First-principles data

Ca8As5H in I-4 by r²SCAN+rVV10 → electron density of states mass 3.7 m_e, effective density of conduction states at 300 K 1.8e+20 per cm³, distance to the next conduction band 0.16 eV, hole mass 0.84 m_e, hole density of states mass 1.6 m_e, effective density of valence states at 300 K 5.1e+19 per cm³
CaO$_{8}$Si$_{3}$Zn in P$\bar{1}$, no. 2 by DFT (r2SCAN) → electron density of states mass 0.50 m_e, effective density of conduction states at 300 K 8.8e+18 per cm³, distance to the next conduction band 2.28 eV, hole mass 6.6 m_e, hole density of states mass 9.0 m_e, effective density of valence states at 300 K 6.7e+20 per cm³
Ni$_{3}$O$_{24}$P$_{6}$Sn$_{2}$V in R3, no. 146 by r²SCAN+U → electron density of states mass 22 m_e, effective density of conduction states at 300 K 2.6e+21 per cm³, distance to the next conduction band of its spin 0.00 eV, distance to the conduction bottom of the other spin 0.84 eV, hole mass 48 m_e, hole density of states mass 15 m_e
F$_{5}$Ge$_{4}$O$_{29}$Y$_{14}$ in P1, no. 1 by DFT (r2SCAN) → electron density of states mass 4.2 m_e, effective density of conduction states at 300 K 2.1e+20 per cm³, distance to the next conduction band of its spin 0.06 eV, distance to the conduction bottom of the other spin 4.09 eV, hole mass 6.7 m_e, hole density of states mass 3.9 m_e
Cs$_{2}$CoI$_{5}$ (cesium cobalt iodide) in I4mm, no. 107 by r²SCAN+U+rVV10 → electron density of states mass 1.5 m_e, effective density of conduction states at 300 K 4.8e+19 per cm³, distance to the next conduction band of its spin 3.87 eV, distance to the conduction bottom of the other spin 1.71 eV, hole mass 0.68 m_e, hole density of states mass 2.0 m_e
K2MgSiTe4 in I-42m by r²SCAN+rVV10 → electron density of states mass 0.40 m_e, effective density of conduction states at 300 K 6.2e+18 per cm³, distance to the next conduction band 1.96 eV, hole mass 0.90 m_e, hole density of states mass 1.4 m_e, effective density of valence states at 300 K 4.2e+19 per cm³
Mn$_{2}$Hf$_{3}$S$_{8}$ (manganese hafnium sulfide) in C2/m, no. 12 by DFT (r2SCAN) → electron density of states mass 1.2 m_e, effective density of conduction states at 300 K 3.5e+19 per cm³, distance to the next conduction band of its spin 0.12 eV, hole mass 1.8 m_e, hole density of states mass 3.0 m_e, effective density of valence states at 300 K 1.3e+20 per cm³
CaMgRuH$_{6}$ (calcium magnesium ruthenium hydride) in F$\bar{4}$3m, no. 216 by DFT (r2SCAN) → electron density of states mass 1.5 m_e, effective density of conduction states at 300 K 4.6e+19 per cm³, distance to the next conduction band 2.21 eV, hole mass 7.7 m_e, hole density of states mass 31 m_e, effective density of valence states at 300 K 4.3e+21 per cm³
Ba2AsN2 in C2/m by r²SCAN+rVV10 → electron density of states mass 0.80 m_e, effective density of conduction states at 300 K 1.8e+19 per cm³, distance to the next conduction band of its spin 0.40 eV, hole mass 1.5 m_e, hole density of states mass 1.7 m_e, effective density of valence states at 300 K 5.7e+19 per cm³
InO$_{8}$Se$_{2}$Tl in C2/m, no. 12 by DFT (r2SCAN) → electron density of states mass 0.53 m_e, effective density of conduction states at 300 K 9.6e+18 per cm³, distance to the next conduction band 1.66 eV, hole mass 4.0 m_e, hole density of states mass 7.1 m_e, effective density of valence states at 300 K 4.8e+20 per cm³
thorium silicate in I4$_{1}$/amd, no. 141 by DFT (r2SCAN) → electron density of states mass 4.6 m_e, effective density of conduction states at 300 K 2.5e+20 per cm³, distance to the next conduction band 0.10 eV, hole mass 1.5 m_e, hole density of states mass 6.6 m_e, effective density of valence states at 300 K 4.3e+20 per cm³
As$_{2}$CaS$_{4}$ in P1, no. 1 by r²SCAN+rVV10 → electron density of states mass 0.97 m_e, effective density of conduction states at 300 K 2.4e+19 per cm³, distance to the next conduction band 0.41 eV, hole mass 1.5 m_e, hole density of states mass 4.5 m_e, effective density of valence states at 300 K 2.4e+20 per cm³
selenium dioxide in P4$_{1}$2$_{1}$2, no. 92 by DFT (r2SCAN) → electron density of states mass 4.4 m_e, effective density of conduction states at 300 K 2.3e+20 per cm³, distance to the next conduction band 0.24 eV, hole mass 3.3 m_e, hole density of states mass 3.9 m_e, effective density of valence states at 300 K 1.9e+20 per cm³
LiAgCuBr$_{4}$ (lithium silver copper bromide) in Imma, no. 74 by r²SCAN+rVV10 → electron density of states mass 0.67 m_e, effective density of conduction states at 300 K 1.4e+19 per cm³, distance to the next conduction band of its spin 0.14 eV, hole mass 3.6 m_e, hole density of states mass 8.0 m_e, effective density of valence states at 300 K 5.7e+20 per cm³
FeZrTe in F-43m by DFT (r2SCAN) → electron density of states mass 5.7 m_e, effective density of conduction states at 300 K 3.4e+20 per cm³, distance to the next conduction band 0.09 eV, hole mass 1.1 m_e, hole density of states mass 4.1 m_e, effective density of valence states at 300 K 2.1e+20 per cm³
K$_{2}$DyTmTe$_{4}$ (potassium dysprosium thulium telluride) in P2/m, no. 10 by r²SCAN+rVV10 → electron density of states mass 1.1 m_e, effective density of conduction states at 300 K 3e+19 per cm³, distance to the next conduction band 0.01 eV, hole mass 0.51 m_e, hole density of states mass 0.99 m_e, effective density of valence states at 300 K 2.5e+19 per cm³
KCo$_{2}$Cr$_{3}$S$_{8}$ (potassium cobalt chromium sulfide) in C2/m, no. 12 by DFT (r2SCAN) → electron density of states mass 5.0 m_e, effective density of conduction states at 300 K 2.8e+20 per cm³, distance to the next conduction band of its spin 0.03 eV, hole mass 3.8 m_e, hole density of states mass 5.9 m_e, effective density of valence states at 300 K 3.6e+20 per cm³
TlGdZnS3 in Cmcm by r²SCAN+rVV10 → electron density of states mass 2.9 m_e, effective density of conduction states at 300 K 1.3e+20 per cm³, distance to the next conduction band of its spin 0.00 eV, hole mass 1.0 m_e, hole density of states mass 1.4 m_e, effective density of valence states at 300 K 4.3e+19 per cm³
Bi$_{4}$VTe$_{7}$ (bismuth vanadium telluride) in P$\bar{3}$m1, no. 164 by r²SCAN+rVV10 → electron density of states mass 0.44 m_e, effective density of conduction states at 300 K 7.3e+18 per cm³, distance to the next conduction band of its spin 0.11 eV, distance to the conduction bottom of the other spin 0.01 eV, hole mass 1.8 m_e, hole density of states mass 3.2 m_e
VAsO2Cl in P21/m by r²SCAN+U → electron density of states mass 1.7 m_e, effective density of conduction states at 300 K 5.3e+19 per cm³, distance to the next conduction band of its spin 0.13 eV, hole mass 10 m_e, hole density of states mass 6.6 m_e, effective density of valence states at 300 K 4.3e+20 per cm³
C$_{22}$H$_{38}$O$_{6}$ in P1, no. 1 by r²SCAN+rVV10 → electron density of states mass 4.2 m_e, effective density of conduction states at 300 K 2.2e+20 per cm³, distance to the next conduction band 0.74 eV, hole mass 7.4 m_e, hole density of states mass 4.9 m_e, effective density of valence states at 300 K 2.8e+20 per cm³
KLi$_{2}$CuF$_{8}$ (potassium lithium copper fluoride) in P$\bar{1}$, no. 2 by DFT (r2SCAN) → electron density of states mass 20 m_e, effective density of conduction states at 300 K 2.2e+21 per cm³, distance to the next conduction band of its spin 0.56 eV, hole density of states mass 23 m_e, effective density of valence states at 300 K 2.8e+21 per cm³, distance to the next valence band of its spin 0.09 eV
Ag$_{2}$TiF$_{7}$ (silver titanium fluoride) in C2/c, no. 15 by DFT (r2SCAN) → electron density of states mass 19 m_e, effective density of conduction states at 300 K 2.1e+21 per cm³, distance to the next conduction band of its spin 2.52 eV, hole mass 5.1 m_e, hole density of states mass 6.4 m_e, effective density of valence states at 300 K 4e+20 per cm³
RbAgPu$_{2}$Cl$_{8}$ (rubidium silver plutonium chloride) in P2/m, no. 10 by r²SCAN+rVV10 → electron density of states mass 17 m_e, effective density of conduction states at 300 K 1.7e+21 per cm³, distance to the next conduction band of its spin 0.16 eV, hole density of states mass 32 m_e, effective density of valence states at 300 K 4.6e+21 per cm³, distance to the next valence band of its spin 0.08 eV
CsBe$_{2}$GaF$_{8}$ (cesium beryllium gallium fluoride) in R$\bar{3}$m, no. 166 by DFT (r2SCAN) → electron density of states mass 0.69 m_e, effective density of conduction states at 300 K 1.4e+19 per cm³, distance to the next conduction band 2.33 eV, hole mass 5.8 m_e, hole density of states mass 11 m_e, effective density of valence states at 300 K 8.9e+20 per cm³
Tl$_{2}$ZnSe$_{4}$ (thallium zinc selenide) in I$\bar{4}$, no. 82 by r²SCAN+rVV10 → electron density of states mass 0.085 m_e, effective density of conduction states at 300 K 6.2e+17 per cm³, distance to the next conduction band 0.98 eV, hole mass 0.60 m_e, hole density of states mass 1.4 m_e, effective density of valence states at 300 K 4e+19 per cm³
RbInMo2O8 in Pnma by DFT (r2SCAN) → electron density of states mass 10 m_e, effective density of conduction states at 300 K 7.9e+20 per cm³, distance to the next conduction band 0.00 eV, hole mass 7.7 m_e, hole density of states mass 11 m_e, effective density of valence states at 300 K 9.4e+20 per cm³
LiSc$_{2}$TaN$_{4}$ (lithium scandium tantalum nitride) in Fmm2, no. 42 by DFT (r2SCAN) → electron density of states mass 0.81 m_e, effective density of conduction states at 300 K 1.8e+19 per cm³, distance to the next conduction band 1.56 eV, hole mass 0.93 m_e, hole density of states mass 2.0 m_e, effective density of valence states at 300 K 7.2e+19 per cm³
TlHgF$_{6}$ (thallium mercury fluoride) in P$\bar{1}$, no. 2 by r²SCAN+rVV10 → electron density of states mass 12 m_e, effective density of conduction states at 300 K 1.1e+21 per cm³, distance to the next conduction band of its spin 2.03 eV, hole mass 7.4 m_e, hole density of states mass 11 m_e, effective density of valence states at 300 K 8.9e+20 per cm³
LaO$_{6}$SbZr in P312, no. 149 by DFT (r2SCAN) → electron density of states mass 0.62 m_e, effective density of conduction states at 300 K 1.2e+19 per cm³, distance to the next conduction band 1.63 eV, hole mass 6.8 m_e, hole density of states mass 16 m_e, effective density of valence states at 300 K 1.6e+21 per cm³
C$_{18}$H$_{16}$BrFO$_{2}$ in P1, no. 1 by r²SCAN+rVV10 → electron density of states mass 6.0 m_e, effective density of conduction states at 300 K 3.7e+20 per cm³, distance to the next conduction band 0.01 eV, hole mass 18 m_e, hole density of states mass 11 m_e, effective density of valence states at 300 K 9.2e+20 per cm³
CsLa(SO4)2 in P-3 by DFT (r2SCAN) → electron density of states mass 42 m_e, effective density of conduction states at 300 K 6.8e+21 per cm³, distance to the next conduction band 0.05 eV, hole mass 5.7 m_e, hole density of states mass 9.3 m_e, effective density of valence states at 300 K 7.1e+20 per cm³